## BaMoO3(SeO3) in P21/c, N on O's site, site 4e at 0.06 0.02 0.23
r²SCAN with HSE06 band edges results
remark: further charges may be stable
transition level above valence band (+3/+1): 1.09 eV
transition level below conduction band (+3/+1): 3.33 eV
transition level above valence band (+1/0): 1.97 eV
transition level below conduction band (+1/0): 2.46 eV
transition level above valence band (0/-1): 1.97 eV
transition level below conduction band (0/-1): 2.46 eV

## 1T-zirconium diselenide
HSE06 with spin–orbit coupling results
undoped Seebeck coefficient (600 K): 12 μV/K
undoped Seebeck coefficient (900 K): -2 μV/K